First-principles data

Compound  Space group  Functional  Result
LuMg2 Laves phase  -  r2SCAN  volume of the conventional unit cell (12 atoms) 296.6 Å³
SrPbZr2O6  Pmm2  PBE  unit cell volume (Z = 1) 147.8 Å³